GFN1-xTB (tight binding) run on ordered GaAs0.75Sb0.25 (Amm2, #38) finished: unit cell volume (16 atoms) = 405.4 Å³
PET-OMAD-S (machine-learned potential) run on barium disulfide (C2/c, #15) finished: unit cell volume = 341.3 Å³, number of formula units Z = 4
GGA-PBEsol run on Si7C (Cm, #8) finished: unit cell volume (16 atoms) = 275.5 Å³
HSE run on SnRaLiNaSe4 (I-4, #82) finished: unit cell volume (Z = 2) = 470.3 Å³
r²SCAN run on PbSr2BaSb2O (I4mm, #107) finished: unit cell volume = 437.0 Å³, number of atoms in the cell = 14, volume per atom = 31.22 Å³
MACE-MPA-0 (machine-learned potential) run on TiW2Al2 (P4/mbm) finished: unit cell volume = 153.1 Å³, number of formula units Z = 2
r²SCAN run on LuPd3 (Pm-3m) finished: unit cell volume = 66.79 Å³, number of atoms in the cell = 4
r2SCAN+rVV10 run on AlZn2CuTe4 (Pnma, #62) finished: unit cell volume (32 atoms) = 893.1 Å³, volume per atom = 27.91 Å³
HSE run on Ti3Mo13 (Amm2) finished: unit cell volume (32 atoms) = 492.7 Å³
PET-MAD-S 1.6 (machine-learned potential) run on Ti2GaC (R3m) finished: unit cell volume (hexagonal axes, 12 atoms) = 163.7 Å³, volume per atom = 13.64 Å³
sX-LDA run on PtScAs (F-43m, #216) finished: unit cell volume = 221.0 Å³, number of atoms in the cell = 12, volume per atom = 18.41 Å³
r2SCAN+rVV10 run on ErCaCsCl6 (P312, #149) finished: unit cell volume = 314.1 Å³, number of atoms in the cell = 9, volume per atom = 34.90 Å³
r²SCAN run on Al2Au2Ba (P4/nmm, #129) finished: unit cell volume (Z = 2) = 226.7 Å³
r²SCAN run on ZnHoPO (R-3m, #166) finished: unit cell volume (hexagonal axes) = 387.6 Å³, number of atoms in the cell = 24
r²SCAN run on Ni6CdZnB4 (P6422) finished: unit cell volume (36 atoms) = 354.6 Å³
GGA-PBE run on NbTiSr2O6 (P4/mmm, #123) finished: unit cell volume (10 atoms) = 129.8 Å³, volume per atom = 12.98 Å³